{"formula": "Ca2Co2P2N", "sg": "C2/m, #12", "xc": "r²SCAN", "magnetic polarization J [T]": 0.18, "spin polarization at EF [%]": -6}
{"formula": "Yb2Fe17", "sg": "P63/mmc", "xc": "r²SCAN", "magnetic polarization J [T]": 2.01, "spin polarization at EF [%]": -69}
{"formula": "Rb2PbPuBr8", "sg": "P2/m, #10", "xc": "r²SCAN+rVV10", "magnetic polarization J [T]": 0.099}
{"formula": "Ce3HfO7", "sg": "Cmcm", "xc": "r²SCAN+U", "magnetic polarization J [T]": 0.15, "spin polarization at EF [%]": 100}